First-principles data

1. Rb7EuFe6O34P8 (P-1, No. 2): r2SCAN+U bulk modulus 51 GPa
2. MgBaSi (1 0 0) surface (Pnma, No. 62), top layer Ba, then Mg, from the bulk band edges: HSE (remark: The ionisation energy lies outside the usual range, so it may be wrong) E_vac − E_CBM 1.39 eV
3. Hf2Mg2BaO7 (I4/mmm, No. 139): r²SCAN mean on-site interatomic force constant (IFC) for Ba 95 N/m, mean on-site interatomic force constant (IFC) for Mg 159 N/m, mean on-site interatomic force constant (IFC) for Hf 385 N/m, mean on-site interatomic force constant (IFC) for O 188 N/m
4. Rb2CmCl5 (Pnma, No. 62): r2SCAN+rVV10 Cm spin moment magnitude (with SOC) 6.53 Bohr magnetons
5. ZnSnSe2 (R3m, No. 160), at 4 GPa: LDA (remark: without LO-TO splitting) maximum zone-center phonon frequency (no LO-TO splitting) 261 cm-1
6. Na3SiSe4 (P21/c, No. 14), phosphorus incorporated on the selenium sublattice, site 4e at 0.48 0.15 0.22, in the growth that favours it most: r2SCAN+rVV10 with HSE06 band edges ΔE_f(q = +1) with the Fermi energy at the VBM 1.47 eV, ΔE_f(q = 0) with the Fermi energy at the VBM 1.95 eV, ΔE_f(q = -1) with the Fermi energy at the VBM 3.47 eV
7. AuFeSc2C (P4/mmm, No. 123): r²SCAN (remark: metallic, and in good metals electrons carry most of the heat) Pugh ratio (K/G) 1.76, longitudinal sound velocity 5.50 km s⁻¹, sound velocity v_T (shear mode) 3.13 km s⁻¹, Debye sound velocity v_D 3.48 km s⁻¹, Debye temp. 415 K, minimum lattice thermal conductivity 1.0 W/(m K)
8. CuPaSi (P63/mmc, No. 194): r²SCAN ⟨V_Bader⟩(Pa) 21.4 Å^3, ⟨V_Bader⟩(Cu) 15.3 Å^3, ⟨V_Bader⟩(Si) 18.1 Å^3
9. P-3m1 ZrS2(0001) on R-3c IrF3(0001): r2SCAN+rVV10 with HSE06 band edges VBO (ZrS2 − IrF3) -0.37 eV, CBO (ZrS2 − IrF3) -1.93 eV
10. Pt3Ir2V3 (Immm, No. 71): r²SCAN ⟨V_Bader⟩(V) 9.4 Å^3, ⟨V_Bader⟩(Ir) 16.0 Å^3, ⟨V_Bader⟩(Pt) 18.1 Å^3
11. Mn2AgRb3Br8 (P-3m1, No. 164): HSE highest Mn on-site moment magnitude within atom-centered spheres 4.37 Bohr magnetons
12. AuScSb2 (Cm, No. 8): r²SCAN formation energy -0.51 eV per atom